r²SCAN+rVV10 predicts that ordered Cs₀.₅Rb₀.₅Br [P4/mmm] has a minimum rubidium–bromine bond distance d_min of 3.56 Å and a minimum cesium–bromine bond distance d_min of 3.67 Å.
r2SCAN gives Hf₃N₂ [R-3c] an intraband plasma frequency of 3.02 eV, a vF,rms of 3.99 ×10⁵ m/s, an electrical resistivity times electron MFP of 23.0 ×10⁻¹⁶ Ω m², an ωp,min of 2.70 eV, a maximum plasma frequency of 3.58 eV and a ρ0λ along the best axis of 16.6 ×10⁻¹⁶ Ω m².